formula  symmetry  case  method  entropy at 298.15 K [J/(mol K)]  experiment
δ′-NbN  -  -  PET-OMAD-S (machine-learned potential)  32.48  NbN (phase not stated): standard entropy = 34.5 J/(mol K) (298 K)
InBNSb  R3m  -  DFT-PBEsol  93.92  -
BeHfSi  P6₃/mmc  -  DFT-PBEsol  62.28  -
hcp Ru  P6₃/mmc  at 4.5 GPa  PET-OMAD-S (machine-learned potential)  26.22  Ru (hcp, P63/mmc) at ambient pressure: standard entropy = 28.9 J/(mol K) (298 K)
TaN  I4₁md  -  PET-OMAD-S (machine-learned potential)  38.06  TaN (phase not stated): standard entropy = 41.8 J/(mol K) (single crystal, 298 K)
CuBr  P6₃mc  -  PET-OMAD-S (machine-learned potential)  91.06  CuBr (cubic, F-43m): standard entropy = 96.1 J/(mol K) (298 K)
MgCdTe₂  P3m1  -  DFT-PBEsol  173.84  -
GaInBP₃  P3m1  -  DFT-PBEsol  147.54  -
CaHg₂  P6/mmm  -  DFT-PBEsol  152.82  -
Al₂PN  R3m  -  PET-OMAD-S (machine-learned potential)  69.00  -
D022 TiAl3  I4/mmm  -  PET-OMAD-S (machine-learned potential)  91.68  standard entropy = 94.6 J/(mol K) (γ, 298 K)
Ta3HfC4  P4/mmm  -  PET-OMAD-S (machine-learned potential)  173.44  -
KCdSb  P4/nmm  -  DFT-PBEsol  139.71  -
Ru₂Cu  P-3m1  -  DFT-PBEsol  96.00  -
NaScSe2  R-3m  -  DFT-PBEsol  138.84  -
SiGe  R-3m  -  DFT-PBEsol  50.84  -